Computed values

N3 Ti1 Zr2 [I4/mmm, No. 139] / r²SCAN / (ρλ)_max (worst transport axis): 14.5 ×10⁻¹⁶ Ω m²
Ge2 Ti1 Y2 [P4/mbm, No. 127] / r²SCAN / Ge 4p PDOS per atom integrated over occupied states: 3.1 / DOS-weighted average of E − EF over occupied Ge 4p states: -2.47 eV
Hg3 S1 Se2 [P3m1, No. 156] / GGA-PBEsol / minimum optical phonon frequency ω_min at the Γ point (imaginary modes negative): 16.37 1/cm
Ge1 Hg1 Se1 [P3m1, No. 156] / HSE06 + SOC / Seebeck coefficient α at 300 K without doping: -53 μV/K / Seebeck coefficient α at 600 K without doping: -49 μV/K / Seebeck coefficient α at 900 K without doping: -52 μV/K